Crystal  Space group  System  Method  Result
C15 ZrFe2  Fd-3m  -  r2SCAN meta-GGA  elastic constant C33 230 GPa; elastic constant C44 94.6 GPa; elastic constant C66 94.6 GPa
Y4Pt3Cu intermetallic  Pm  -  r2SCAN meta-GGA  field gradient Vzz (Cu) -5.13 ×10²¹ V/m²; field gradient's asymmetry (Cu) 0.70; quadrupole coupling size (Cu) 27.3 MHz; highest NQR line (Cu) 14.7 MHz
Cd1 S2 Se1 Zn2  I-4m2  under an applied pressure of 2 GPa  HSEsol  calculated smallest direct gap 2.380 eV
Pt2AlCrO8 (platinum aluminum chromium oxide)  Immm  -  HSE06 hybrid DFT  calculated gap of one spin 2.60 eV
O5 Si1 V1 Zn1  P-1  600 K  r2SCAN+U  lattice thermal conductivity 2.7 W/(m K); isotopically pure lattice thermal conductivity 2.7 W/(m K); lattice thermal conductivity in 100 nm grains 2.4 W/(m K); lattice thermal diffusivity 0.79 mm²/s; isochoric heat capacity 3.40 MJ/(m³ K); heat capacity weighted anharmonic linewidth percent of frequency 6.0
Ag2 Se3 Si1  P2_1/c  -  SevenNet-0 (machine-learned potential)  lowest optical phonon at the zone centre (negative if imaginary) 22.37 cm⁻¹
Cs3Sc(BO3)2  P21  (100) surface  r2SCAN meta-GGA  surface energy 0.3 J/m2
L12-ordered CoPd3  -  -  EAM (force field)  lowest optical phonon at the zone centre (negative if imaginary) 138.4 cm⁻¹
ordered Mg0.5Hg0.5S  P3m1  Mg_Hg, defect formation energy minimized over growth conditions  r2SCAN with HSE06 band edges  formation energy with Fermi level in mid gap -0.10 eV
Ba1 S4 Sb2  P2_1/c  300 K  r2SCAN+rVV10  lattice thermal conductivity (a) 0.82 W/(m K); lattice thermal conductivity (b) 0.66 W/(m K); lattice thermal conductivity (c) 0.58 W/(m K)
Cr4AlSi  P4/mmm  -  r2SCAN meta-GGA  log moment slope with log volume 3.53; hydrostatic bulk modulus 94.6 GPa
SrGaSbO5  C2/c  -  r2SCAN meta-GGA  electrons per atom (filled shells, Sb 5p) 1.1; band centre from the valence band top (filled shells, Sb 5p) -4.42 eV; electrons per atom (filled shells, O 2p) 5.1; band centre from the valence band top (filled shells, O 2p) -1.92 eV
CaMg13 intermetallic  Fm-3c  -  r2SCAN meta-GGA  colour CIELAB (L*) 94; colour CIELAB (a*) 0.00; colour CIELAB (b*) 0.00; colour CIELAB (C*) 0.00
C3H9Cl3MnN2O2  Pca2_1  -  r2SCAN+U+rVV10  electrons per atom (filled shells, N 2p) 3.5; band centre from the valence band top (filled shells, N 2p) -6.87 eV; electrons per atom (filled shells, H 1s) 0.5; band centre from the valence band top (filled shells, H 1s) -7.58 eV; electrons per atom (filled shells, Mn 3d) 5.2; band centre from the valence band top (filled shells, Mn 3d) -2.28 eV
LaCu2Ga2 intermetallic  I4/mmm  -  r2SCAN meta-GGA  permittivity at 633 nm (ε1) -6.4; permittivity at 633 nm (ε2) 9.2
elpasolite Cs2LiCeBr6  -  -  r2SCAN+U  mean Bader charge (Cs) 0.88 e; mean Bader charge (Li) 0.92 e; mean Bader charge (Ce) 1.97 e; mean Bader charge (Br) -0.77 e